DFT results

Calculations on ZrPd4Pt [Cmmm] with DFT-r2SCAN yield an interband ε2 (0.5 eV) of 47, an interband ε2 (0.75 eV) of 40, an interband ε2 (1 eV) of 35, an interband ε2 (1.25 eV) of 31, an interband ε2 (1.5 eV) of 26 and an interband ε2 (2 eV) of 26. Calculations on CaMgCu [P-62m] with DFT-r2SCAN yield an interband ε2 (0.5 eV) of 86, an interband ε2 (0.75 eV) of 41, an interband ε2 (1 eV) of 31, an interband ε2 (1.25 eV) of 23, an interband ε2 (1.5 eV) of 12 and an interband ε2 (2 eV) of 6.1. With r²SCAN+rVV10, we obtain for Ni2SnSe3 [R-3m] an interband ε2 (0.5 eV) of 54, an interband ε2 (0.75 eV) of 23, an interband ε2 (1 eV) of 21, an interband ε2 (1.25 eV) of 32, an interband ε2 (1.5 eV) of 27 and an interband ε2 (2 eV) of 23. With DFT-r2SCAN, we obtain for YPdB4 [I4/mmm] an interband ε2 (3 eV) of 9.9 and an interband ε2 (5 eV) of 7.0. Calculations on YPt3Al9 [R32] with DFT-r2SCAN yield an interband ε2 (3 eV) of 21 and an interband ε2 (5 eV) of 8.2. Calculations on Mg3In2Ga [Cmmm] with DFT-r2SCAN yield an interband ε2 (3 eV) of 8.9 and an interband ε2 (5 eV) of 1.5. Calculations on Fe3Al13 [R3c] with DFT-r2SCAN yield an interband ε2 (3 eV) of 27 and an interband ε2 (5 eV) of 11. With DFT-r2SCAN, we obtain for MgZr4Pd [P4/mmm] an interband ε2 (3 eV) of 12 and an interband ε2 (5 eV) of 7.5. Calculations on AgGa4Bi [C2/m] with DFT-r2SCAN yield an interband ε2 (3 eV) of 15 and an interband ε2 (5 eV) of 3.7. With DFT-r2SCAN, we obtain for Pd8In2Se [Immm] an interband ε2 (0.5 eV) of 59, an interband ε2 (0.75 eV) of 39, an interband ε2 (1 eV) of 32, an interband ε2 (1.25 eV) of 28, an interband ε2 (1.5 eV) of 26 and an interband ε2 (2 eV) of 19. Calculations on InGa2Sn [P4/mmm] with DFT-r2SCAN yield an interband ε2 (3 eV) of 6.0 and an interband ε2 (5 eV) of 1.2. With DFT-r2SCAN, we obtain for Hf2Zn3Ga3 [Pmmm] an interband ε2 (3 eV) of 22 and an interband ε2 (5 eV) of 12. With DFT-r2SCAN, we obtain for LaPdAsO [P4/nmm] an interband ε2 (0.5 eV) of 13, an interband ε2 (0.75 eV) of 5.8, an interband ε2 (1 eV) of 2.9, an interband ε2 (1.25 eV) of 1.8, an interband ε2 (1.5 eV) of 1.0 and an interband ε2 (2 eV) of 0.69. With r²SCAN+rVV10, we obtain for RuSb4 [C2/c] an interband ε2 (0.5 eV) of 1.7, an interband ε2 (0.75 eV) of 5.1, an interband ε2 (1 eV) of 10, an interband ε2 (1.25 eV) of 16, an interband ε2 (1.5 eV) of 18 and an interband ε2 (2 eV) of 21. Calculations on Dy3Se4 [I-43d] with DFT-r2SCAN yield an interband ε2 (0.5 eV) of 15, an interband ε2 (0.75 eV) of 3.4, an interband ε2 (1 eV) of 7.3, an interband ε2 (1.25 eV) of 5.5, an interband ε2 (1.5 eV) of 2.3 and an interband ε2 (2 eV) of 3.6. Calculations on HfCl3 (hafnium(III) chloride) [P63/mcm] with r²SCAN+rVV10 yield an interband ε2 (0.5 eV) of 0.38, an interband ε2 (0.75 eV) of 0.31, an interband ε2 (1 eV) of 0.14, an interband ε2 (1.25 eV) of 0.08, an interband ε2 (1.5 eV) of 0.06 and an interband ε2 (2 eV) of 0.04. Calculations on NiPt6Si2 [C2/m] with DFT-r2SCAN yield an interband ε2 (0.5 eV) of 72, an interband ε2 (0.75 eV) of 50, an interband ε2 (1 eV) of 44, an interband ε2 (1.25 eV) of 45, an interband ε2 (1.5 eV) of 38 and an interband ε2 (2 eV) of 21. Calculations on YRhSi [P4/nmm] with DFT-r2SCAN yield an interband ε2 (3 eV) of 12 and an interband ε2 (5 eV) of 6.8. With DFT-r2SCAN, we obtain for Ca3Pd3Ga8 [C2/m] an interband ε2 (3 eV) of 12 and an interband ε2 (5 eV) of 6.2. Calculations on Mg5Cu4Ag [P4/mmm] with DFT-r2SCAN yield an interband ε2 (3 eV) of 4.1 and an interband ε2 (5 eV) of 3.0. With DFT-r2SCAN, we obtain for Pd3AgGa2 [P4/mmm] an interband ε2 (3 eV) of 7.5 and an interband ε2 (5 eV) of 6.3. With DFT-r2SCAN, we obtain for ZrNbAl2 [Pnma] an interband ε2 (3 eV) of 17 and an interband ε2 (5 eV) of 10. Calculations on BaSc4Zn5 [P4/mmm] with DFT-r2SCAN yield an interband ε2 (0.5 eV) of 45, an interband ε2 (0.75 eV) of 24, an interband ε2 (1 eV) of 17, an interband ε2 (1.25 eV) of 17, an interband ε2 (1.5 eV) of 20 and an interband ε2 (2 eV) of 16. With DFT-r2SCAN, we obtain for HfP (hafnium monophosphide) [R3m] an interband ε2 (3 eV) of 13 and an interband ε2 (5 eV) of 10.